DFT results

Compound; Symmetry; Case; Theory; Remark; Result
Sc2PdGa9; P4/mmm; -; r2SCAN meta-GGA; -; states at the Fermi level 0.29 per eV per atom
orthorhombic CdZn4Te4S; Imm2; -; r²SCAN+rVV10; -; "mean Bader basin volume (Cd) 22.4 Å³; mean Bader basin volume (Zn) 16.3 Å³; mean Bader basin volume (Te) 39.4 Å³; mean Bader basin volume (S) 28.5 Å³"
tetragonal Sr4As2O (101) surface; I4/mmm; a half layer of SrO termination above Sr, from the bulk band edges; HSE06 hybrid DFT; -; surface electron affinity 0.85 eV
orthorhombic Ra4AsI5; Immm; -; r²SCAN+rVV10; -; "energy above hull 68 meV/atom; cohesive energy 3.52 eV/atom; density 5.43 g/cm³; formation energy with spin-orbit coupling -1.808 eV/atom"
monoclinic NbS4; C2/c; sulfur-site oxygen, site 8f at 0.23 0.31 0.76, in the growth that favours it most; r²SCAN+rVV10 with HSE06 band edges; further charges may be stable; formation energy with Fermi level at valence band top (charge 0) 1.60 eV
orthorhombic CaAuZn2; Cmcm; -; r2SCAN meta-GGA; -; energy of formation -0.49 eV per atom
triclinic CuC3N3H4Br; P-1; p-type transport; r²SCAN with spin–orbit coupling; The holes are so heavy that they may hop rather than move in bands, which the calculation assumes; "highest power factor over relaxation time (300 K) 4.3 ×10¹⁰ W/(m K² s); highest power factor over relaxation time (600 K) 4.9 ×10¹⁰ W/(m K² s); highest power factor over relaxation time (900 K) 4.9 ×10¹⁰ W/(m K² s)"
Sr4EuCl10; I4/mmm; -; r²SCAN+rVV10; -; energy of formation -2.90 eV per atom